DFT results

Calculations on SeO2 in Pmc21 (+2% biaxial strain in the (001) plane) with PBE+D3(BJ) yield a largest Se–ligand distance in the first coordination shell of 1.846 Å and an out-of-plane strain normal to (001) of -2.076 %.
With r2SCAN, we obtain for monoclinic Tl₂PbHfSe₄ in C2/c a mass density of 8.04 g/cm³, a decomposition energy (negative if stable) of -10 meV per atom and a cohesive energy per atom of 3.89 eV per atom.
Calculations on BCT-zinc(II) oxide with r2SCAN yield a mass density of 5.47 g/cm³, a decomposition energy (negative if stable) of 33 meV per atom and a cohesive energy per atom of 3.76 eV per atom. As measured, ZnO (P63mc) has a cohesive energy of 174 kcal/mol. As measured, ZnO (zincite, P63mc) has a density of 5.61 g/cm³.
Calculations on cubic boron arsenide with PET-MAD-S 1.6 (machine-learned potential) yield a lattice thermal conductivity (κxx + κyy + κzz)/3 at room temperature of 1176 W/(m·K) and a Tr(κL)/3 at room temperature with zero isotopic mass variance of 1333 W/(m·K). Experiment gives it a thermal conductivity of 11.4 W/(cm K), or 1140 W/(m K) (zincblende).
With r2SCAN+rVV10, we obtain for trigonal Mn₂Cd₄Sb₂Te₃ in P3m1 a mass density of 5.74 g/cm³, a decomposition energy (negative if stable) of 80 meV per atom, a cohesive energy per atom of 2.59 eV per atom and a density of states at the Fermi level of 0.03 per eV per atom.
Calculations on hexagonal LaZnIn in P6₃/mmc with r2SCAN yield an elastic shear modulus of 37 GPa and an E of 92 GPa.
With r2SCAN, we obtain for hexagonal TlCrSe₂ in P6₃/mmc a mass density of 7.32 g/cm³, a cohesive energy per atom of 3.38 eV per atom and a density of states at the Fermi level of 0.078 per eV per atom.
With r2SCAN+rVV10, we obtain for orthorhombic LaAu₃ in Pmmn a decomposition energy (negative if stable) of 40 meV per atom and a density of states at the Fermi level of 0.27 per eV per atom.
Calculations on zinc-blende GaP in F-43m with PBE0@PBE yield a calculated direct gap Eg,dir of 3.497 eV. Experiment gives it a smallest direct gap of 2.8 eV (zincblende, 0 K).
With PBEsol, we obtain for 4H-zinc(II) sulfide a lowest zone-center optical phonon frequency (negative if imaginary) of 56.83 cm⁻¹, a lattice thermal conductivity (κxx + κyy + κzz)/3 at room temperature of 34.53 W/(m·K), a lattice thermal conductivity κ⊥ (normal to c) at room temperature of 35.31 W/(m·K), a c-axis κ_lat at room temperature of 32.98 W/(m·K) and a Tr(κL)/3 at room temperature with zero isotopic mass variance of 39.15 W/(m·K). As measured, ZnS (F-43m) has a thermal conductivity of 27 W/(m K) (m-ZnS grade). As measured, ZnS (phase not stated) has a thermal conductivity of 27 W/(m K) (polycrystal, CVD, multispectral grade). As measured, ZnS (wurtzite, P63mc) has a thermal conductivity of 27 W/(m K) (in the basal plane).
Calculations on tetragonal HfZrAs in I4/mmm with r2SCAN yield a formation enthalpy of -0.9 eV per atom.
With HSE06@PBE, we obtain for monoclinic Ga₂AlP₂Sb in Cm (fixed Ga₂AlP₂As cell) a calculated direct gap Eg,dir of 1.264 eV.
With r2SCAN+rVV10, we obtain for monoclinic Pd₂InTe₄ in C2/m a volume per atom of 27 Å3/atom.
With r2SCAN, we obtain for rhombohedral HgSe (mercuric selenide) in R-3 a mass density of 6.67 g/cm³, a decomposition energy (negative if stable) of 58 meV per atom and a cohesive energy per atom of 1.70 eV per atom. As measured, HgSe (F-43m) has a cohesive energy of 1.82 eV per atom (298 K). As measured, HgSe (cubic, F-43m) has a density of 8.21 g/cm³ (298 K).
With r2SCAN, we obtain for hexagonal SrNiP in P6₃/mmc (nonmagnetic calculation) an elastic shear modulus of 45 GPa and an E of 116 GPa.
With DD-r2SCANH with spin-orbit coupling, we obtain for RbNaTa2O6 in Pmm2 a calculated band gap Eg of 4.4 eV.
With PBEsol, we obtain for tetragonal NbZrTi₂N₄ in P4/mmm a lowest zone-center optical phonon frequency (negative if imaginary) of 129.6 cm⁻¹.
Calculations on Na2InBr3 in P4/nmm with r2SCAN+rVV10 yield an average energy of the polar LO modes of 18 meV and a static dielectric constant used in the polaron calculation of 14.6.
Calculations on antifluorite sodium telluride with PBE0@PBE yield a calculated band gap Eg of 3.5 eV.
With r2SCAN+U, we obtain for monoclinic HgBe₃CrCl₈ in C2 a mass density of 3.07 g/cm³ and a decomposition energy (negative if stable) of 56 meV per atom.
With r2SCAN+D4, we obtain for trigonal Ga₃AsO₆ in P-3 a mass density of 5.56 g/cm³ and a decomposition energy (negative if stable) of 28 meV per atom.
Calculations on La2MgAl3 in R-3m with PBE yield a formation enthalpy of -0.4 eV per atom.
Calculations on NaIn4Br5 in Amm2 with G0W0@r2SCAN, before the exciton yield a calculated Eg (G0W0, no excitonic correction) of 2.65 eV.
Calculations on inverse perovskite Sr₃SbN with r2SCAN+rVV10, averaged at 300 K yield a ⟨mh*⟩ of 0.45 m_e.